Calculated properties

Bi₄InLa₂ in P4̄m2, #115
functional: r2SCAN+rVV10
mean energy for a set of vacant lattice sites: 0.66 eV

scandium monogermanide (ScGe) in Cmcm, #63
functional: r2SCAN
mean energy for a set of vacant lattice sites: 1.78 eV

ZnNi₄Hf in F4̄3m, #216
functional: r2SCAN
mean energy for a set of vacant lattice sites: 1.64 eV

A15 Zr3Au in Pm-3n
functional: r2SCAN
mean energy for a set of vacant lattice sites: 2.42 eV

NbZr₂Ge₂ in Immm, #71
functional: r2SCAN
mean energy for a set of vacant lattice sites: 2.10 eV